DFT results

When CdCsLiSeTe [C222$_1$] is calculated with r²SCAN, the unit cell volume is 637.0 Å³ and the number of atoms in the cell is 20. We ran r²SCAN on MnBO3 [C2/c] and found that its unit cell volume (Z = 4) is 180.8 Å³. When zinc-blende CdSe [F$\bar{4}$3m] is calculated with MS2, the unit cell volume (8 atoms) is 228.1 Å³. When the Ta-Ir compound Ta$_9$Ir [C2/m] is calculated with SevenNet-l3i5 (machine-learned potential), the unit cell volume (20 atoms) is 358.8 Å³. When Ag$_2$I$_6$Te [R$\bar{3}$] is calculated with r2SCAN+D3(BJ), the unit cell volume (hexagonal axes) is 964.2 Å³, the number of formula units Z is 3 and the volume per atom is 35.71 Å³. When FeB4 [Pnnm] is calculated with GGA-PBEsol, the unit cell volume is 70.69 Å³ and the number of formula units Z is 2. We ran HSE12s on the Sc-Ti-Ni compound ScTiNi [Pnma] and found that its unit cell volume (Z = 4) is 200.4 Å³ and its volume per atom is 16.70 Å³. We ran GGA-PBEsol on Br$_2$I$_4$K$_2$Nb [I4/mmm] and found that its unit cell volume is 646.2 Å³ and its number of formula units Z is 2. We ran PET-OMat-S (machine-learned potential) on RuNbO$_4$ (ruthenium niobium oxide) [Cmmm] and found that its unit cell volume (12 atoms) is 138.6 Å³. We ran r²SCAN on As$_2$O$_6$Ra [Fd$\bar{3}$m] and found that its unit cell volume is 871.9 Å³ and its number of atoms in the cell is 72. When Y2Se3 [Fddd] is calculated with SOGGA11, the unit cell volume is 2407 Å³, the number of formula units Z is 16 and the volume per atom is 30.09 Å³. We ran r2SCAN+U on FeO$_6$Si$_2$V [P2$_1$/c] and found that its unit cell volume (Z = 4) is 439.6 Å³.